Formula; Symmetry; Theory; Remark; Result
Zr3Ru3Ge2Si; P-62m; MACE-MPA-0 (machine-learned potential); -; unit cell volume (Z = 1) 147.5 Å³
zinc-blende gallium(III) phosphide; #216; PBE+SOC; -; "unit cell volume 169.9 Å³; number of atoms in the cell 8"
rhombohedral SiGe3; #160; GFN1-xTB (tight binding); -; "unit-cell volume (hexagonal axes, 24 atoms) 569.5 Å³; volume per atom 23.73 Å³"
tetragonal Mg2CdZn2Se5; #119; optB86b-vdW; -; cell volume (20 atoms) 510.9 Å³
CaMgTe2; P-4m2; PBEsol; -; "cell volume 152.1 Å³; number of atoms in the cell 4"
ZnGa6SiN8; P-42m; GFN1-xTB (tight binding); -; "cell volume 204.0 Å³; number of atoms in the cell 16"
rhombohedral GaAl; #166; PET-MAD-S 1.6 (machine-learned potential); -; "volume of the unit cell (hexagonal axes) 98.52 Å³; number of formula units Z 3"
Cr; Im-3m; rev-vdW-DF2; doubtful; "unit-cell volume (2 atoms) 22.44 Å³; volume per atom 11.22 Å³"
orthorhombic SnSTe; #24; HSE06; -; "unit-cell volume 431.3 Å³; number of formula units Z 4; volume per atom 35.94 Å³"
D03-ordered Fe3Co; -; MEAM (force field); -; "unit-cell volume 186.1 Å³; number of formula units Z 4; volume per atom 11.63 Å³"
monoclinic Al6PSb2As3; #6; PET-OMat-S (machine-learned potential); -; "unit-cell volume 302.1 Å³; number of formula units Z 1"
Cd2Zn2S3Te; P3m1; Stillinger-Weber (force field); -; "unit cell volume (8 atoms) 193.6 Å³; volume per atom 24.21 Å³"